Task: estimate the PBEsol result for Cd4Te3Se [P-43m].
Answer: conventional cell volume (8 atoms) 258.6 Å³ and volume per atom 32.33 Å³

Q: What does PBEsol give for Ti4CoGa3 [Pmm2]?
A: The unit cell volume is 119.6 Å³, the number of formula units Z is 1 and the volume per atom is 14.95 Å³.

Q: What does r2SCAN give for ZrNb2B6 [P6/mmm, no. 191]?
A: The unit cell volume is 86.04 Å³, the number of atoms in the cell is 9 and the volume per atom is 9.560 Å³.

Q: What does r2SCAN give for Fe2Pd8Si [C2/m, no. 12]?
A: The unit cell volume is 317.0 Å³ and the number of atoms in the cell is 22.

Q: What does r2SCAN give for Sr2Ca2Mg7N8 [P3m1, no. 156]?
A: The volume of the conventional unit cell (Z = 1) is 256.9 Å³.

Q: What does LDA give for Mo2Cu3 [P4/nmm, no. 129]?
A: The unit cell volume is 126.0 Å³, the number of formula units Z is 2 and the volume per atom is 12.60 Å³.

Task: estimate the revPBE result for BBiO4 [I-4, no. 82].
Answer: unit cell volume 184.3 Å³, number of formula units Z 2 and volume per atom 15.36 Å³

Q: What does r2SCAN give for MnAgAl2 [P4/mmm, no. 123]?
A: The unit cell volume is 60.08 Å³ and the number of formula units Z is 1.

Task: estimate the r2SCAN result for Gd3RhZn2 [P4/mmm, no. 123].
Answer: unit cell volume (6 atoms) 132.8 Å³ and volume per atom 22.14 Å³

Task: estimate the PBEsol result for CuPtInPb [F-43m, no. 216].
Answer: volume of the unit cell 298.5 Å³, number of atoms in the cell 16 and volume per atom 18.66 Å³

Task: estimate the r2SCAN result for Hf8C3N3 [C2/m].
Answer: unit cell volume 381.7 Å³, number of formula units Z 2 and volume per atom 13.63 Å³

Q: What does r2SCAN give for TiRhPtCu [Pmmm]?
A: The volume of the conventional unit cell is 55.18 Å³, the number of formula units Z is 1 and the volume per atom is 13.80 Å³.

Task: estimate the r²SCAN+rVV10 result for bismuth sulfide (Bi2S3) [R-3m, no. 166].
Answer: unit-cell volume (hexagonal axes) 392.2 Å³, number of formula units Z 3 and volume per atom 26.15 Å³

Q: What does r²SCAN+rVV10 give for Cd6Sn5As12 [I-43m, no. 217]?
A: The unit cell volume (46 atoms) is 1421 Å³ and the volume per atom is 30.89 Å³.

Q: What does r2SCAN give for Hf3BN2 [Immm, no. 71]?
A: The unit cell volume (12 atoms) is 148.1 Å³ and the volume per atom is 12.34 Å³.

Task: estimate the LAK result for ordered BaSe0.75S0.25 [Pm-3m, no. 221].
Answer: cell volume V 295.1 Å³ and number of atoms in the cell 8

Q: What does r²SCAN+SOC give for MgHfZn2 [Fm-3m, no. 225]?
A: The unit-cell volume is 273.6 Å³ and the number of formula units Z is 4.

Q: What does HSE06 give for Na3NbSe4 [P-43m, no. 215]?
A: The conventional cell volume is 366.5 Å³ and the number of formula units Z is 1.

Q: What does r2SCAN give for Cd2HgS2Te [I-4m2, no. 119]?
A: The volume of the conventional unit cell (12 atoms) is 343.6 Å³.

Q: What does r2SCAN give for Ca2TaNO3 [Cmcm, no. 63]?
A: The volume of the unit cell is 381.0 Å³, the number of atoms in the cell is 28 and the volume per atom is 13.61 Å³.

Task: estimate the PET-MAD-S 1.6+D3(BJ) (machine-learned potential) result for ordered Ga0.25Al0.75As0.75Sb0.25 [R3m, no. 160].
Answer: conventional cell volume (hexagonal axes, 24 atoms) 578.4 Å³ and volume per atom 24.10 Å³

Task: estimate the r²SCAN+rVV10 result for RbTl2AsBr6 [R-3, no. 148].
Answer: conventional cell volume (hexagonal axes, 30 atoms) 1071 Å³

Q: What does PBE give for NiAs-type PtSb [P6_3/mmc, no. 194]?
A: The cell volume V (Z = 2) is 85.63 Å³.

Q: What does r²SCAN+D4 give for rhombohedral GST124?
A: The cell volume (hexagonal axes, 21 atoms) is 659.6 Å³.

Task: estimate the LDA result for Ti3Ga [I4/mmm].
Answer: unit cell volume 121.7 Å³ and number of formula units Z 2

Q: What does r²SCAN+rVV10 give for BaTaO3 [Pm-3m, no. 221]?
A: The unit-cell volume (5 atoms) is 68.19 Å³.

Q: What does HSE12s give for LaPt2SbAs [P4/nmm, no. 129]?
A: The unit cell volume is 210.5 Å³ and the number of atoms in the cell is 10.

Q: What does revPBE give for hcp Mg [P63/mmc]?
A: The conventional cell volume is 46.84 Å³, the number of atoms in the cell is 2 and the volume per atom is 23.42 Å³.

Q: What does r2SCAN give for Ca2YN2 [P-3m1, no. 164]?
A: The unit-cell volume (Z = 2) is 204.1 Å³ and the volume per atom is 20.41 Å³.

Q: What does PBE give for TiTaC [Cmmm, no. 65]?
A: The conventional cell volume is 163.7 Å³, the number of formula units Z is 4 and the volume per atom is 13.64 Å³.

Q: What does r²SCAN+rVV10 give for In3SbAsP [Cm, no. 8]?
A: The unit cell volume (Z = 2) is 350.3 Å³.

Task: estimate the r2SCAN result for MgTiRuSn [F-43m, no. 216].
Answer: unit cell volume 263.5 Å³ and number of formula units Z 4